DFT results

| Compound | Symmetry | System | Theory | Remark | Result | lab value |
|---|---|---|---|---|---|---|
| Sr5CaO6 | C2/m | electrons | r²SCAN + SOC | - | (PF/τ)_max (300 K) 11 ×10¹⁰ W/(m K² s); (PF/τ)_max (600 K) 30 ×10¹⁰ W/(m K² s); (PF/τ)_max (900 K) 51 ×10¹⁰ W/(m K² s) | - |
| CdSe(110) [F-43m]/BaCl2(100) [Pnma] stack | - | - | r²SCAN+rVV10 with HSE06 band edges | - | valence band offset (CdSe relative to BaCl2) 2.56 eV; conduction band offset (CdSe relative to BaCl2) -2.30 eV | - |
| Ta4Rh5 | I4/mmm, no. 139 | (110) face, outermost layer 3 Rh, subsurface 2 Ta and, on the other side, outermost layer 2 Ta, subsurface Rh | DFT (r2SCAN) | - | average surface formation energy 2.83 J/m²; mean direction-averaged surface stress (tensile positive) 2.2 N/m | - |
| Rh2AsTe | P4mm, no. 99 | - | r²SCAN+rVV10 | - | calculated Eg (monolayer) 0.00 eV | - |
| MnSbSe2Br | Pnma | at 300 K | r²SCAN+rVV10 | - | third-order force as a percentage of the second-order force for classical thermal displacements 20; percent of heat-carrying phonon scattering due to four-phonon processes 8; off-diagonal contribution to lattice thermal conductivity in percent 20 | - |
| tetragonal scheelite BiVO4 | - | - | HSE06+BSE | - | electron–hole binding energy of the lowest direct excitonic state 0.298 eV; energy of the lowest optically active exciton 3.041 eV; onset of the high-absorption region (α ≥ 10/μm) 2.872 eV; reflectivity R(λ = 589 nm) 21.70 %; refractive index n (λ = 589 nm) 2.744 | BiVO4 (phase not stated): refractive index = 2.45 (at 670 nm, mean index) |
| InSe(0001) [P63/mmc] on Li3N(10-10) [P6/mmm] | - | - | r²SCAN+rVV10 | - | separation work 0.42 J/m²; shortest nearest-neighbour distance across the interface 2.54 Å; interface dipole (ID) 1.53 eV | - |
| Cd(OH)Cl | P63mc, no. 186 | electron transport | r²SCAN + SOC | - | S at carrier concentration 1e+18 cm⁻³ and T = 600 K -440 uV/K; S at carrier concentration 1e+19 cm⁻³ and T = 600 K -247 uV/K; S at carrier concentration 1e+20 cm⁻³ and T = 600 K -87 uV/K | - |
| Y3FeSi3 | C2/m, no. 12 | - | DFT (r2SCAN) | - | mean Bader charge on yttrium atoms 1.54 e; mean Bader charge on iron atoms -0.34 e; mean Bader charge on silicon atoms -1.43 e | - |
| NiPNO5 | Pmn21, no. 31 | - | r²SCAN+U+rVV10 | - | nickel electric field gradient (Vzz) -9.99 ×10²¹ V/m²; electric field gradient asymmetry η at the nickel nucleus 0.26; Ni quadrupolar coupling magnitude 39.1 MHz; highest Ni NQR frequency 19.8 MHz; phosphorus electric field gradient (Vzz) 3.90 ×10²¹ V/m²; electric field gradient asymmetry η at the phosphorus nucleus 0.12 | - |
| Ag2S2O7 | P-1 | holes | HSE06 + SOC | The holes are so heavy that they may hop rather than move in bands, which the calculation assumes | S at carrier concentration 1e+18 cm⁻³ and T = 600 K 797 uV/K; S at carrier concentration 1e+19 cm⁻³ and T = 600 K 599 uV/K; S at carrier concentration 1e+20 cm⁻³ and T = 600 K 401 uV/K; S at carrier concentration 1e+21 cm⁻³ and T = 600 K 205 uV/K | - |
| LaPdGe2Si | I4mm, no. 107 | - | DFT-LDA | - | volume 18.7 Å³/atom | - |